Within r2SCAN meta-GGA, SrRuF₆ [C2, monoclinic] is found to have a mean spins with what they induce (Ru) of 2 μB.
WRu3 [P63/mmc] was studied in WC, where its density of states within about 0.2 eV of the Fermi level equals 1.053 states/eV per atom.
Co₃Rh₂NiAl₆ [Immm, orthorhombic] was studied in r2SCAN meta-GGA, where its computed band gap equals 0.00 eV.
A Mg-site vacancy (V_{Mg}) in chalcopyrite MgSiAs₂ was studied in r2SCAN with HSE06 band edges, where its unpaired electrons (charge -1) equals 1 and its unpaired electrons (charge -2) equals 0.00.
FeGa₃ [P4₂/mnm, tetragonal] was studied in r2SCAN meta-GGA, where its band gap's slope at 300 K (by vibrations at a fixed lattice) equals -0.40 meV/K, its band gap's zero point shift (by vibrations at a fixed lattice) equals -77 meV and its band gap's shift at 300 K (by vibrations at a fixed lattice) equals -158 meV.
Hf5O9S [P-1] was studied in r2SCAN meta-GGA, where its formation energy equals -3.55 eV/atom.
Within r2SCAN meta-GGA, YScAu₆ [Pmm2, orthorhombic] is found to have an elastic constant (C11) of 184 GPa, an elastic constant (C12) of 96.0 GPa, an elastic constant (C13) of 92.9 GPa, an elastic constant (C22) of 136 GPa, an elastic constant (C23) of 109 GPa and an elastic constant (C33) of 200 GPa.
Within r2SCANh, Ge₃Si [R3̄, rhombohedral] is found to have a volume of 19.9 Å³/atom.
A neutral Nb-site vacancy (V_{Nb}) in SrNbO₃ [R3̄c, rhombohedral] (40-atom supercell) was studied in HSE06 hybrid DFT (remark: doubtful), where its density of states within about 0.4 eV of the Fermi level equals 0.104 states/eV per atom.
Within r2SCAN+rVV10, Fm3̄m Au (111) on top of P6₃/mmc InGaO₃ (0001) (remark: this method failed a lab check: work of separation) is found to have a work of separation of 0.621 J/m².
PI₅ [P4/nmm, tetragonal] (at a pressure of 2 GPa) was studied in r2SCAN+D3(BJ), where its change in volume equals -10.96 %.
Within r2SCAN+rVV10, Cmc2₁ MoP₂ (010) on top of Pnma Ca₂SiO₄ (110) is found to have a shortest distance across of 2.95 Å and an interface dipole of 1.86 eV.